{"formula": "SrGa4", "sg": "I4/mmm", "xc": "r2SCAN", "unit cell volume [Å³]": 209.3, "number of atoms in the cell": 10, "volume per atom [Å³]": 20.93}
{"formula": "tetragonal Sr2CaGeO", "sg": "P4/mmm", "xc": "r2SCAN+rVV10", "volume of the unit cell [Å³]": 119.0, "number of formula units Z": 1}
{"formula": "orthorhombic Au2HgAsP", "sg": "Cmc21", "xc": "r2SCAN+rVV10", "cell volume V [Å³]": 446.6, "number of atoms in the cell": 20}
{"formula": "rhombohedral Cd3Zn2SSe4", "sg": "R3m", "xc": "PBEsol", "unit cell volume (hexagonal axes) [Å³]": 754.5, "number of formula units Z": 3}
{"formula": "(ClO2)GeF5", "sg": "C2221", "xc": "r2SCAN+rVV10", "cell volume [Å³]": 947.5, "number of formula units Z": 8}
{"formula": "βII-Li3VO4", "xc": "r2SCAN+rVV10", "unit cell volume [Å³]": 165.3, "number of formula units Z": 2, "volume per atom [Å³]": 10.33}
{"formula": "NaLuSe2", "sg": "R-3m", "xc": "HSE06", "conventional cell volume (hexagonal axes, 12 atoms) [Å³]": 298.1}
{"formula": "tetragonal CsInCl3 (cesium indium chloride)", "sg": "I4/m", "xc": "r2SCAN+D3", "conventional cell volume [Å³]": 3160, "number of formula units Z": 20}
{"formula": "monoclinic Sc2Br2Cl", "sg": "C2/m", "xc": "r2SCAN+rVV10", "cell volume (20 atoms) [Å³]": 529.8, "volume per atom [Å³]": 26.49}
{"formula": "tetragonal LaY2ZrO (lanthanum yttrium zirconium oxide)", "sg": "P4/mmm", "xc": "SevenNet-0 (machine-learned potential)", "remark": "doubtful: it relaxed to a cell whose proportions differ from the given one's by over 8%", "cell volume V [Å³]": 124.7, "number of formula units Z": 1}
{"formula": "tetragonal Li2TiF6 (lithium titanium fluoride)", "sg": "P42/mnm", "xc": "PBEsol", "volume of the unit cell [Å³]": 191.1, "number of atoms in the cell": 18}
{"formula": "tetragonal Ti5Si3 (titanium silicide)", "sg": "I4/mcm", "xc": "r2SCAN", "unit cell volume (Z = 4) [Å³]": 484.8}
{"formula": "tetragonal CsCrAs (cesium chromium arsenide)", "sg": "P4/nmm", "xc": "r2SCAN", "unit cell volume [Å³]": 176.5, "number of atoms in the cell": 6}
{"formula": "rhombohedral ordered Zr0.75Ti0.25C", "sg": "R-3m", "xc": "r2SCAN", "volume of the unit cell (hexagonal axes) [Å³]": 296.6, "number of atoms in the cell": 24}
{"formula": "tetragonal Sm5Mg4N7S4", "sg": "P4/mmm", "xc": "r2SCAN+rVV10", "cell volume V (20 atoms) [Å³]": 337.4, "volume per atom [Å³]": 16.87}
{"formula": "orthorhombic As2S3", "sg": "Pnma", "xc": "r2SCAN+D3(BJ)", "unit cell volume [Å³]": 437.6, "number of formula units Z": 4}
{"formula": "trigonal CdZn2SeTe2", "sg": "P3m1", "xc": "PET-MAD-S 1.6 (machine-learned potential)", "conventional cell volume [Å³]": 171.5, "number of atoms in the cell": 6, "volume per atom [Å³]": 28.58}
{"formula": "tetragonal Na5LuMo4O16 (sodium lutetium molybdenum oxide)", "sg": "I41/a", "xc": "r2SCAN", "conventional cell volume [Å³]": 1446, "number of formula units Z": 4}
{"formula": "Si2CGe", "sg": "C2", "xc": "r2SCAN", "volume of the conventional unit cell [Å³]": 358.0, "number of atoms in the cell": 24, "volume per atom [Å³]": 14.92}
{"formula": "trigonal AcScTeO6", "sg": "P312", "xc": "PBEsol", "unit-cell volume (Z = 1) [Å³]": 131.3}
{"formula": "monoclinic ordered In0.5GaAl0.5O3", "sg": "Cm", "xc": "PBE", "unit cell volume (20 atoms) [Å³]": 232.5}
{"formula": "Hf3MoC2Si2", "sg": "P3m1", "xc": "PBEsol", "unit cell volume (Z = 1) [Å³]": 115.2}
{"formula": "hexagonal intermetallic ScPd2Ga", "sg": "P63/mmc", "xc": "r2SCAN", "cell volume V [Å³]": 135.7, "number of formula units Z": 2}
{"formula": "hexagonal intermetallic YPtGa", "sg": "P-62m", "xc": "r2SCAN", "unit cell volume [Å³]": 176.0, "number of formula units Z": 3}
{"formula": "cubic Cs2Ba2Te3 (cesium barium telluride)", "sg": "I213", "xc": "r2SCAN", "cell volume (Z = 4) [Å³]": 1253, "volume per atom [Å³]": 44.74}
{"formula": "BaNiGa6", "sg": "P4/mmm", "xc": "r2SCAN", "unit cell volume (8 atoms) [Å³]": 153.0, "volume per atom [Å³]": 19.13}
{"formula": "rhombohedral MgAl2SiO6", "sg": "R3", "xc": "r2SCAN+rVV10", "unit cell volume (hexagonal axes) [Å³]": 255.0, "number of atoms in the cell": 30}
{"formula": "rhombohedral intermetallic TiTaCo8Cu2", "sg": "R3m", "xc": "EAM (force field)", "volume of the conventional unit cell (hexagonal axes, 36 atoms) [Å³]": 450.2, "volume per atom [Å³]": 12.51}
{"formula": "tetragonal intermetallic HfTiMnRu", "sg": "P4mm", "xc": "r2SCAN", "volume of the unit cell [Å³]": 60.73, "number of atoms in the cell": 4}
{"formula": "monoclinic intermetallic V4NiPd", "sg": "P2/m", "xc": "PBEsol", "unit cell volume [Å³]": 76.15, "number of atoms in the cell": 6}
{"formula": "RhAl2", "sg": "P4/mmm", "xc": "MS2", "volume of the unit cell [Å³]": 50.25, "number of atoms in the cell": 3}
{"formula": "rhombohedral Cd4BeSTe4", "sg": "R3m", "xc": "HISS", "volume of the unit cell (hexagonal axes, Z = 3) [Å³]": 905.4}